First-principles data

WMoO6 [P4cc], -1.5% biaxial strain in the (100) plane, other dimensions held
functional: DFT (PBE)
strain energy per atom: 2.750 meV/atom
average in-plane stress (tensile positive): -2.287 GPa

B1 lanthanum monoantimonide, -1% isotropic strain within the (001) plane
functional: r2SCAN meta-GGA
strain energy per atom: 3.319 meV/atom
average in-plane stress (tensile positive): -1.535 GPa

CuAu-ordered In0.5Ga0.5P, -1% isotropic strain within the (001) plane
functional: GFN1-xTB (tight binding)
strain energy per atom: 1.476 meV/atom
average in-plane stress (tensile positive): -0.992 GPa

rock-salt zirconium monocarbide [Fm-3m], strained +1.12% in shear between [110] and [001]
functional: PET-OMAD-S (machine-learned potential)
strain energy per atom: 0.515 meV/atom
shearing stress (τ): 1.199 GPa

tetragonal B2NAs [P-4m2], under uniaxial strain of +3% in the [110] direction
functional: DFT (PBEsol)
strain energy per atom: 8.664 meV/atom
tension-positive uniaxial stress: 10.08 GPa

hexagonal Gd2O3 [P-3m1], +2.4% uniaxial strain along [0001]
functional: SevenNet-0+D3(BJ) (machine-learned potential)
strain energy per atom: 2.878 meV/atom
tension-positive uniaxial stress: 2.796 GPa

β1-trinickel silicide, under uniaxial strain of -0.8% in the [110] direction
functional: PET-OMat-S (machine-learned potential)
strain energy per atom: 0.648 meV/atom
tension-positive uniaxial stress: -2.468 GPa

orthorhombic strontium zirconium titanium oxide (Sr3ZrTi2O9) [Cmmm], -0.75% isotropic strain within the (001) plane
functional: r2SCAN meta-GGA
strain energy per atom: 1.943 meV/atom
average in-plane stress (tensile positive): -3.023 GPa

rhombohedral ordered Mg0.5Zn0.5O [R-3m], -0.75% isotropic strain within the (11-20) plane
functional: PET-OMAD-S (machine-learned potential)
strain energy per atom: 1.252 meV/atom
average in-plane stress (tensile positive): -2.765 GPa

β-trilithium nitride, uniaxial ε_[1-100] = +3%, ε⊥ = 0
functional: WC
strain energy per atom: 2.716 meV/atom
tension-positive uniaxial stress: 3.117 GPa

indium(III) phosphide, under uniaxial strain of +1.2% in the [110] direction
functional: PET-MAD-S 1.6 (machine-learned potential)
strain energy per atom: 0.741 meV/atom
tension-positive uniaxial stress: 0.867 GPa

3C-SiC [F-43m], -2% uniaxial strain along [110]
functional: GFN1-xTB (tight binding)
strain energy per atom: 5.069 meV/atom
tension-positive uniaxial stress: -7.245 GPa